Within mBEEF, CuGaAl [P4/nmm] is found to have a calculated energy gap of 0.00 eV.

SrRu2GeP [I4mm] was studied in DFT-r2SCAN, where its volume per atom equals 18.5 Å^3/atom.

Within DFT-r2SCAN, RhZnGa4 [I4/mcm] is found to have an interband part of Im ε(ω) at a photon energy of 0.5 eV of 76, an interband part of Im ε(ω) at a photon energy of 0.75 eV of 67, an interband part of Im ε(ω) at a photon energy of 1 eV of 58, an interband part of Im ε(ω) at a photon energy of 1.25 eV of 27, an interband part of Im ε(ω) at a photon energy of 1.5 eV of 22 and an interband part of Im ε(ω) at a photon energy of 2 eV of 16.

Within r2SCANh, ZrSnN2 [R3m] is found to have a formation enthalpy of -0.75 eV/atom.

C11H6ClO3P [P-1] was studied in r2SCAN+rVV10, where its mean Bader effective charge QB of C equals 0.17 e, its mean Bader effective charge QB of H equals 0.08 e, its mean Bader effective charge QB of P equals 2.10 e, its mean Bader effective charge QB of O equals -1.31 e and its mean Bader effective charge QB of Cl equals -0.56 e.

Within DFT-r2SCAN, Sc2WO6 [P321] (remark: signs depend on the cell's orientation) is found to have an electronic term of the EO tensor element r11 of 0.19 pm/V and an electronic term of the EO tensor element r41 of 0.00 pm/V.

Within B3LYP, Cs2PbZn2S4 [C2/m] is found to have a calculated energy gap of 2.75 eV.

Within DFT-r2SCAN, Sr2IrB10 [Pbam] is found to have a bare Drude plasma energy of 2.73 eV, a lowest bare plasma energy over all polarisations of 2.19 eV, an energy of the lowest-lying plasmon of 17.80 eV, a solar-weighted absorptance of an optically thick sample of 64 %, a visible light transmittance of a 10 nm film of 40 % and a width of the photon-energy range with hyperbolic dispersion of 0.00 eV.

Y3Ir [Pnma] was studied in DFT-r2SCAN, where its shear modulus G equals 20.4 GPa, its elastic modulus equals 55.2 GPa, its negative ratio of transverse to axial strain equals 0.35, its crystal density equals 7.01 g/cm³, its hydrostatic bulk modulus equals 61.2 GPa and its universal elastic anisotropy index equals 1.7.

Within r2SCAN+rVV10, CoGe [F-43m] is found to have a volume per atom of 17.5 Å^3/atom.

CaGa2O4 [Pna21] was studied in DFT-r2SCAN, where its Ca a-axis RMS displacement at 298 K equals 0.092 angstrom, its √⟨u_b²⟩ of Ca at 298 K equals 0.096 angstrom, its u_rms,∥c(Ca, 298 K) equals 0.093 angstrom, its Ga a-axis RMS displacement at 298 K equals 0.074 angstrom, its √⟨u_b²⟩ of Ga at 298 K equals 0.088 angstrom and its u_rms,∥c(Ga, 298 K) equals 0.074 angstrom.

Within DFT-r2SCAN, Rb2IrN2 [P-3m1] is found to have a crystal density of 5.20 g/cm³, a decomposition energy (negative if stable) of 90 meV atom⁻¹, a cohesive energy of 3.74 eV/atom and a Fermi-level density of states of 0.19 per eV per atom.

Within DFT-r2SCAN, ZrCrP [I4/mmm] is found to have a small-sphere absorption in water over the 400–700 nm range of 13 μm²/μm³ and a small-sphere absorption in water over the 700–1350 nm range of 4.3 μm²/μm³.

Within r2SCAN+rVV10, BaSrAuAs [F-43m] (at 300 K) is found to have a median mean free path (MFP) of heat-conducting phonons of 3.9 nm, a median vg of heat-carrying phonons of 1.5 km s⁻¹ and a median heat-carrier lifetime of 2.9 ps.

Sr2ZnAs2 [Cmc21] was studied in r2SCAN and r2SCAN+rVV10, where its maximum Pockels coefficient r_max equals 0.97 pm/V, its largest product of the cubed refractive index and the Pockels coefficient equals 26.0 pm/V and its largest electro-optic n³r normalised to the permittivity along the field equals 1.54 pm/V.

Within DFT-r2SCAN, a ZrRu/AlN (000-1) Schottky junction is found to have a specific interface energy γi of 2.46 J m⁻².

Within DFT-r2SCAN, Zr6PdZn5 [Immm] is found to have a net magnetization of 0.00 μB/atom.

O vacancy migration in Bi2Ru2O7 [Fd-3m] (path: the easiest) was studied in r2SCAN on a learned potential's paths, where its activation barrier for hopping equals 3.20 eV.

Within DFT-r2SCAN, BeAl2Te4 [I-4] is found to have a net magnetization of 0.00 μB/atom.

Sn5SbSe7 [Cmcm] was studied in r2SCAN+rVV10, where its tin 5s density of states at the Fermi energy per eV per tin atom equals 0.24, its tin 5p density of states at the Fermi energy per eV per tin atom equals 0.12, its antimony 5s density of states at the Fermi energy per eV per antimony atom equals 0.022, its antimony 5p density of states at the Fermi energy per eV per antimony atom equals 0.23 and its selenium 4p density of states at the Fermi energy per eV per selenium atom equals 0.35.

Within DFT-r2SCAN, ZnBe2S3 [Fdd2] is found to have a bulk modulus B of 90 GPa.

Within r2SCAN+rVV10, a Fm-3m BaSe (100)/Fm-3m PbS (100) junction is found to have a separation work of 0.484 J m⁻², a shortest interatomic distance across the interface of 3.20 angstrom and an interfacial dipole shift of -0.668 eV.

WNi9Al2 [P4/mmm] was studied in DFT-r2SCAN, where its small-sphere absorption in water over the 400–700 nm range equals 11 μm²/μm³ and its small-sphere absorption in water over the 700–1350 nm range equals 2.6 μm²/μm³.

Within DFT-r2SCAN, ThOs2Ge2 [I4/mmm] is found to have a ρλ along the worst axis of 23.3 ×10⁻¹⁶ Ω m².